Pd3Ga7 (space group Im-3m) / PBEsol / cell volume V (40 atoms): 665.5 Å³ / volume per atom: 16.64 Å³
Cs2RuH5 (space group Cm) / r2SCAN / cell volume V: 615.4 Å³ / number of formula units Z: 4 / volume per atom: 19.23 Å³
Sc8CoIr (space group P-1) / HSE06 / cell volume V: 213.5 Å³ / number of formula units Z: 1
Heusler LiPd2Ge (space group Fm-3m) / vdW-DF2 / cell volume V (16 atoms): 249.6 Å³
MgCd2S3 (space group P-3m1) / r2SCAN / cell volume V: 116.6 Å³ / number of atoms in the cell: 6 / volume per atom: 19.44 Å³
K5V12O6F17 (space group P4/mmm) / r²SCAN+U / cell volume V (Z = 1): 522.0 Å³
VCrC (space group P3m1) / HSE12 / cell volume V: 29.37 Å³ / number of formula units Z: 1
Sr2SnNbO6 (space group Pmm2) / PW91 / cell volume V: 143.4 Å³ / number of atoms in the cell: 10
Ga6Te3SeS2 (space group Cm) / rVV10 / cell volume V: 671.9 Å³ / number of atoms in the cell: 24
Cs2Na3LiBiAs (space group Pm) / r2SCAN / cell volume V (8 atoms): 286.3 Å³ / volume per atom: 35.79 Å³
Ca2CdSnS4 (space group P4/mmm) / PET-OMAD-S (machine-learned potential) / cell volume V: 176.0 Å³ / number of formula units Z: 1 / volume per atom: 21.99 Å³
W2MoSe3STe2 (space group Cm) / r²SCAN+D3(BJ) / cell volume V: 390.2 Å³ / number of formula units Z: 2
TiV (space group R-3m) / PBE / cell volume V (hexagonal axes, Z = 3): 92.88 Å³
Ta4N3 (space group I4/mmm) / r²SCAN+D3(BJ)-ATM+SOC / cell volume V (14 atoms): 163.5 Å³
Mn6RuPd (space group P-6m2) / MACE-MPA-0 (machine-learned potential) / cell volume V (8 atoms): 101.5 Å³
cubic CaZrF6 (space group Fm-3m) / r2SCAN / cell volume V (Z = 4): 621.3 Å³